DFT results

DFT-r2SCAN predicts that LiAgZrSe3 [P21/m] has a V$_{zz}$ at the Zr nucleus of 4.92 ×10²¹ V/m², an EFG asymmetry parameter η at the Zr site of 0.35, a Zr quadrupolar coupling magnitude of 20.9 MHz and a Zr NQR frequency ν$_{NQR}$ (highest line) of 6.14 MHz. DFT-r2SCAN gives Mg2Cd3ZnSe6 [C222] a lowest Γ-point phonon frequency excluding acoustic modes (imaginary reported as negative) of 47.84 cm-1, a κ$_l$,avg (300 K) of 5.913 W/mK and an isotopically pure lattice thermal conductivity κ$_{pure}$ at 300 K, averaged over x, y and z of 6.061 W/mK.